Computed values

| Compound | Space group | System | Theory | Remark | Result |
|---|---|---|---|---|---|
| TiIr3Al2 | P4/mmm, No. 123 | - | r2SCAN | - | shear modulus 123 GPa; Young's modulus 318 GPa; Poisson ratio 0.29; density 13.5 g/cm³; hydrostatic bulk modulus 250 GPa; universal anisotropy index 0.21 |
| LiAlCl4 | P21/c, No. 14 | - | r2SCAN | - | rms displacement at 298 K (Cl, a) 0.171 Å; rms displacement at 298 K (Cl, b) 0.205 Å; rms displacement at 298 K (Cl, c) 0.187 Å |
| BaSrZrTaO6 | P4/nmm, No. 129 | - | GAM | doubtful: it includes the strain energy of another functional's geometry | formation energy -2.63 eV per atom |
| LaAu4 | I4/mmm | (100) surface | r2SCAN | - | surface energy 0.95 J/m² |
| FrK4Br5 | Immm | - | r2SCAN | - | calculated band gap 4.65 eV |
| spinel Si3N4 | - | Si vacancy, 16d (0.5, 0.5, 0.5), at the defect's most favourable chemical potentials | r2SCAN with HSE06 band edges | - | formation energy with Fermi level at valence band top (charge +3) 6.26 eV |
| TlAuI2Br6 | P-1 | - | r2SCAN+rVV10 | - | mean Bader charge (Tl) 0.70 e; mean Bader charge (Au) 0.54 e; mean Bader charge (I) 0.22 e; mean Bader charge (Br) -0.28 e |
| NiSe | R-3m, No. 166 | - | r2SCAN+rVV10 | - | exfoliation energy 31.1 meV/Å²; exfoliation energy 91 meV/atom; layer states at Fermi level 0.70 per eV per atom; layer work function 4.90 eV; layer thickness between outermost nuclei 3.23 Å |